[a dielectric-dependent hybrid+SOC] junction between β-AlGaO3 and β-(AlxGa1−x)2O3 (x = 0.625) grown on β-AlGaO3(010): electron barrier from the first layer into the second = 0.203 eV, theoretical first layer's gap = 6.41 eV, theoretical second layer's gap = 6.67 eV
[r2SCAN+U] CeCr(AsO4)2 (P-3): magnetic moment = 0.3 μB per atom
[r2SCAN+rVV10] Cu3Au(110) (Pm-3m)/LaAlO3(11-20) (R-3c) stack (remark: this method failed a lab check: work of separation): work of separation = 1.60 J/m²
[PBEsol0] MgZn3S3Se (Amm2, no. 38), -3% isotropic strain within the (001) plane: theoretical smallest direct gap = 3.655 eV
[DFT (r2SCAN)] CuSO4 (Pnma, no. 62), at T = 600 K: frequency below which heat is carried (50%) = 64 cm-1, frequency below which heat is carried (90%) = 291 cm-1
[r2SCAN+rVV10 with HSE06 band edges] monolayer WSe2 on ZrSiSe (remark: this method failed a lab check: a barrier's change between two contacts, against spectra): electron barrier = 1.48 eV, hole barrier = 0.269 eV
[DFT (r2SCAN)] hexagonal BaTcO3, at T = 300 K: lattice thermal conductivity within one 100 nm grain (a) = 3.8 W/(m K), lattice thermal conductivity within one 100 nm grain (b) = 3.8 W/(m K), lattice thermal conductivity within one 100 nm grain (c) = 3.5 W/(m K)
[DFT (PBEsol)] LaIn2BiSe4 (P2/m, no. 10), arsenic on the selenium site (As_Se) (next to 2 Bi, 3 In and 1 La), 1-in-16 replacement (remark: doubtful): net spin moment of the cell = 0.325 μB, largest spin moment on one atom = 0.077 μB
[hybrid DFT (HSE06)] beta-Ga2O3 (C2/m, no. 12), hafnium-tin pair (Hf_Ga–Sn_Ga) (remark: at or just beyond a band edge in HSE06): transition level above valence band (+2/0) = 4.31 eV, transition level below conduction band (+2/0) = -0.12 eV
[r2SCAN+rVV10] ZrSi2(010) (Cmcm)/CdSe(11-20) (P6_3mc) stack: shortest distance across = 2.80 Å
[r2SCAN+U] Cu2MnI4 (I-42m): magnetic moment = 0.0 μB per atom
[r2SCAN+rVV10] BaPtAuSb2 (P2_1/m, no. 11): absorption of a small sphere in water (400 to 700 nm) = 19 μm²/μm³, absorption of a small sphere in water (700 to 1350 nm) = 8.5 μm²/μm³
[DFT (r2SCAN)] Nb4O3N (Pm-3m, no. 221): contrast of the reflectance between polarisations at 633 nm = 0 points, mean ε2 of the transitions between bands from 800 to 2500 nm = 88.8, mean absorption of a small sphere in water from 700 to 1350 nm = 1.6 μm² per μm³, mean absorption of a small sphere in water from 400 to 700 nm = 10.8 μm² per μm³
[DFT (r2SCAN)] ScNiBN (P4/nmm, no. 129): absorption of a small sphere in water (400 to 700 nm) = 17 μm²/μm³, absorption of a small sphere in water (700 to 1350 nm) = 12 μm²/μm³
[r2SCAN+SOC] Ti4WCo3 (P4/mmm, no. 123): spin magnetisation = 0.22 T
[DFT (r2SCAN)] CaIrZnIn (Cmc21): unscreened plasma energy of free electrons = 4.23 eV, least unscreened plasma energy over polarisations = 2.05 eV, lowest plasmon = 12.64 eV, plasmonic quality −ε1/ε2 at 633 nm = 0.56, sunlight absorbed by an opaque piece = 38 %, daylight through a 10 nm film = 30 %